Simulation summary

Cu2GaBS4 (space group I-4), p-type conduction | r2SCAN with spin–orbit coupling | highest power factor over relaxation time (300 K): 24 ×10¹⁰ W/(m K² s) | highest power factor over relaxation time (600 K): 50 ×10¹⁰ W/(m K² s) | highest power factor over relaxation time (900 K): 59 ×10¹⁰ W/(m K² s)
PbSnSSe (space group R3m), -0.8% uniaxial strain along [1-100] | CHGNet 0.3.0 (machine-learned potential) | volume: 27 Å³ per atom